Hf4TaOs5 (P4/mmm) / DFT (r2SCAN) / formation energy -0.68 eV/atom